Calculated properties

r²SCAN + spin-orbit coupling predicts that NbNiZn2 (I4/mmm) has a spin magnetisation of 0.13 T.

r²SCAN+D4 predicts that Sr3CuAg2As3 (R32) (at 2 GPa) has a volume of 23.3 Å³ per atom.

r²SCAN+rVV10 gives a (120)-oriented surface of (BF3)(PF3) (P212121) (remark: perhaps lowered by a distortion) a surface energy of 0.09 J/m².

rSCAN predicts that Hf3ScAs2 (P-4m2) (remark: doubtful: it includes the strain energy of another functional's geometry) has a formation energy of -0.80 eV per atom.

r²SCAN+rVV10 predicts that a sheet of BiTe2 (C2/m) (3 layers) has a surface electron affinity of 3.96 eV.

PET-OMat-S (machine-learned potential) predicts that Ti2Ge5C7 (R3m) (-1.2% isotropic strain within the (0001) plane) has a volume of 12.3 Å³ per atom.

DFT (r2SCAN) gives Na2Be2Si3O9 (Pnma) an electron density of states mass of 0.51 m_e, an effective density of conduction states at 300 K of 9.3e+18 per cm³, a distance to the next conduction band of 1.03 eV, a hole mass of 4.6 m_e, a hole density of states mass of 4.1 m_e and an effective density of valence states at 300 K of 2.1e+20 per cm³.

DFT (r2SCAN) predicts that the (110) surface of Nb2W6Mo3 (C2/m) (4.4 Å film) has a surface energy of 3.20 J/m².

LAK predicts that RhCo2Ni2Al5 (P4/mmm) has a density of states within about 0.2 eV of the Fermi level of 0.470 states/eV per atom.

DFT (r2SCAN) gives Sc4AuGeC (Cmcm) an electrons per atom (filled shells, Ge 4p) of 3.5, a band centre from the Fermi level (filled shells, Ge 4p) of -1.87 eV, an electrons per atom (filled shells, C 2p) of 3.5 and a band centre from the Fermi level (filled shells, C 2p) of -2.38 eV.

DFT (r2SCAN) gives Sr2Cu3O5 (Cmmm) (at 300 K) a median speed (heat carriers along the best direction) of 2.6 km/s and a median lifetime (heat carriers along the best direction) of 4.9 ps.

DFT (r2SCAN) gives Ti2PdZn (I4/mmm) a bulk modulus of 134 GPa.

PET-OMAD-S (machine-learned potential) gives GaAlB3N5 (R3m) a lowest optical phonon at the zone centre (negative if imaginary) of 153.4 cm⁻¹.

r²SCAN+rVV10 gives the 119Sn Mössbauer resonance in CsAgSnCl6 (P312) an isomer shift against CaSnO3 or SnO2 (Sn) of 0.69 mm/s, a quadrupole splitting (Sn) of 0.03 mm/s, a field gradient Vzz (Sn) of -0.34 ×10²¹ V/m² and a field gradient's asymmetry (Sn) of 0.00.

DFT (PBEsol) gives MgYAuAg (F-43m) a formation energy of -0.57 eV per atom.

WC gives Cs2K2OI2 (I4/mmm) a hole mass (harmonic mean over directions) of 3.028 m_e.